First-principles data

Task: estimate the r2SCAN shifted to the HSE06 gap result for Y₂MoSiO₈ (space group I-4).
Answer: direct absorption edge (α = 1 μm⁻¹) 3.86 eV, theoretical optical absorption onset relative to E_g 0.14 eV, direct absorption edge (α = 10 μm⁻¹) 3.94 eV, direct optical absorption coefficient α at λ = 589 nm 0.00 per μm and ideal solar conversion efficiency of a 0.5 micron thick PV cell without phonon-assisted absorption 0.1 %

Q: What does HSE06 give for Nb on the W site (NbW) in cubic double perovskite barium magnesium tungstate (remark: further charges may be stable)?
A: The (+1/0) defect level above the top of the valence band is 0.52 eV, the (+1/0) defect level below the bottom of the conduction band is 3.80 eV, the (0/-1) defect level above the top of the valence band is 0.68 eV and the (0/-1) defect level below the bottom of the conduction band is 3.64 eV.